According to r2SCAN meta-GGA, orthorhombic GaAl2BP4 in Pmm2 (at 1.5 GPa) has a theoretical E_g^dir of 1.215 eV.